Calculated properties

1. a-SiO₂/largely crystalline HfO₂ stack with a dipole layer of YO_x, 10.9×10¹⁴ cations cm⁻²: r²SCAN with HSE06's opening (remark: a learned potential made the glass; this method failed its lab check) computed energy gap of the slab 4.951 eV
2. amorphous SiO₂/largely crystalline HfO₂ with a layer of Dy-Lu oxide containing 75% Dy and 25% Lu: r²SCAN with HSE06's opening (remark: a learned potential made the glass; 4f levels left out) computed energy gap of the slab 5.046 eV
3. amorphous SiO2/largely crystalline HfO2 with an oxide layer of Eu, at 3.6×10¹⁴ cations/cm²: r²SCAN with HSE06's opening (remark: a learned potential made the glass; this method failed its lab check; 4f levels left out) computed energy gap of the slab 5.070 eV
4. amorphous SiO₂/largely crystalline HfO₂ with a layer of Mg-Ta oxide containing 75% Mg and 25% Ta: r²SCAN with HSE06's opening (remark: a learned potential made the glass) computed energy gap of the slab 4.888 eV